1. Mg3In2Si3 in Immm: DFT (PBEsol) cell volume per atom 19.4 A^3/atom
2. CaAg6F8 in R-3: DFT (r2SCAN) Ag 4d electron count per atom (filled states) 9.9, DOS-weighted average of E − E_VBM over occupied Ag 4d states -1.24 eV, F 2p electron count per atom (filled states) 5.7, DOS-weighted average of E − E_VBM over occupied F 2p states -3.32 eV